DFT results

LiCa4F10 (C2/m); r²SCAN; hole effective mass at 18° from the normal to the bc plane: 2.6 m₀; m_h* (∥ b): 2.9 m₀; m_h* (18° from c): 6.8 m₀
Ca2HfH8 (Imm2); r²SCAN; m*_h,∥c: 0.56 m₀; hole effective mass along a: 0.90 m₀; m_h* (∥ b): 7.7 m₀
Na2LaInF8 (Pmmm); r²SCAN; m_h* (∥ b): 1.9 m₀; hole effective mass along a: 7.2 m₀; m*_h,∥c: 18 m₀
Rb2TlSb (P2_1/m); r2SCAN+rVV10; hole effective mass at 19 degrees from the crystallographic a direction: 0.61 m₀; m_h* (∥ b): 1.5 m₀; valence-band hole effective mass at an angle of 19° to the reciprocal axis c*: 6.7 m₀
brookite TiO2; r²SCAN; m*_h,∥c: 1.5 m₀; m_h* (∥ b): 1.7 m₀; hole effective mass along a: 2.1 m₀ [experiment: TiO2 (anatase, I41/amd): hole mass 0.8 m_e, hole mass 0.8 m_e (298 K)]
TlMgPS4 (P2_1/m); r²SCAN; m_h* (∥ b): 0.64 m₀; hole mass m_h at 2 degrees from [101]: 7.5 m₀; hole effective mass at 21 degrees from the crystallographic a direction: 9.7 m₀
K2BaTa2O7 (I4/mmm); r²SCAN; m_h* (ab plane): 2.6 m₀; m*_h,∥c: 42 m₀
LaMnInS3 (P2_1/m); r2SCAN+rVV10; hole mass m_h at 4 degrees from [10−1]: 1.0 m₀; hole mass m_h at 19 degrees from [101]: 2.0 m₀; m_h* (∥ b): 3.5 m₀
Pb2HfO6 (P42/mnm); r²SCAN; m_h* (ab plane): 1.9 m₀; m*_h,∥c: 2.2 m₀
CmAlH6 (R-3m); r²SCAN; m_h* (ab plane): 0.68 m₀; m*_h,∥c: 3.0 m₀
Na2MnH9 (P-62m); r²SCAN; m_h* (ab plane): 8.7 m₀; m*_h,∥c: 3.3 m₀
TlMgAlCl6 (P312); r2SCAN+rVV10; m_h* (ab plane): 1.4 m₀; m*_h,∥c: 0.46 m₀
C2H7ClN4S (P21/c); r2SCAN+rVV10; m_h* (2° from c): 2.8 m₀; m_h* (∥ b): 3.9 m₀; hole effective mass at 2° from the normal to the bc plane: 32 m₀
LaBi5O9 (Cm); r2SCAN+rVV10; m_h* (∥ b): 1.3 m₀
LuSBr (Pmmn); r2SCAN+rVV10; m_h* (∥ b): 0.42 m₀; hole effective mass along a: 0.69 m₀; m*_h,∥c: 4.6 m₀
Al2Te3 (Cc); r2SCAN+rVV10; valence-band hole effective mass at an angle of 8° to the reciprocal axis c*: 0.30 m₀; m_h* (∥ b): 2.0 m₀; hole effective mass at 8 degrees from the crystallographic a direction: 3.8 m₀
Na3MoH8 (I-42m); r²SCAN; m_h* (ab plane): 16 m₀; m*_h,∥c: 24 m₀
C5H11CuNO7S (P2_1); r2SCAN+rVV10; hole effective mass at 2 degrees from the crystallographic a direction: 3.4 m₀; m_h* (∥ b): 5.2 m₀; valence-band hole effective mass at an angle of 2° to the reciprocal axis c*: 28 m₀
MgNb4VO12 (P1); r2SCAN+U; hole mass m_h at 2 degrees from [101]: 9.9 m₀; hole mass m_h at 19 degrees from [10−1]: 20 m₀
LiBiHfS4 (Imma); r²SCAN; m*_h,∥c: 0.30 m₀; hole effective mass along a: 0.55 m₀; m_h* (∥ b): 0.80 m₀
Na4MgTeO6 (C2); r²SCAN; hole effective mass at 9 degrees from the crystallographic a direction: 8.7 m₀; m_h* (∥ b): 32 m₀; valence-band hole effective mass at an angle of 9° to the reciprocal axis c*: 36 m₀
Na3OsO5 (P3_121); r²SCAN; m_h* (ab plane): 32 m₀
CuNiRhF6 (P4_2nm); r2SCAN+U; m_h* (ab plane): 5.0 m₀
CaRuF5 (C2/c); r²SCAN; m*_h,∥c: 2.3 m₀
Na5Ti2F13 (C2/m); r²SCAN; m_h* (∥ b): 5.1 m₀; m_h* (2° from c): 8.5 m₀
MnAl2TiO6 (R3); r2SCAN+U; m_h* (ab plane): 5.5 m₀
Li2Sc2NiPdPb2 (P-4m2); r²SCAN; m_h* (ab plane): 0.36 m₀; m*_h,∥c: 0.37 m₀
Li4HI5 (Cm); r2SCAN+rVV10; hole effective mass along a: 1.9 m₀; m_h* (∥ b): 1.9 m₀; m_h* (⊥ ab plane): 26 m₀
C4H12N2O8P2Zn2 (P-1); r2SCAN+rVV10; m*_h,∥c: 9.2 m₀
TlNdMo2O8 (P4/nnc); r²SCAN; m_h* (ab plane): 1.8 m₀; m*_h,∥c: 9.1 m₀
Rh2O3(II); r²SCAN; hole effective mass along a: 3.0 m₀; m_h* (∥ b): 3.0 m₀; m*_h,∥c: 3.5 m₀
TmPaN2Se (I4mm); r²SCAN; m_h* (ab plane): 0.57 m₀; m*_h,∥c: 1.1 m₀